At the DFT-HSE06 level, Li(NH3)Cl (Cmc21) shows a calculated bandgap in the monolayer limit of 5.65 eV.
At the r²SCAN+rVV10 level, rhombohedral BaPb2(CO3)2F2 (R-3m) shows a calculated bandgap in the monolayer limit of 4.54 eV and a calculated monolayer bandgap with SOC of 4.44 eV.
At the DFT-HSE06 level, tetragonal LaOI (lanthanum oxide iodide) (P4/nmm) shows a calculated bandgap in the monolayer limit of 4.81 eV.
At the r²SCAN+rVV10 level, monoclinic MnIrO6 (C2) shows a calculated bandgap in the monolayer limit of 0.32 eV and a calculated monolayer direct band gap of 0.46 eV.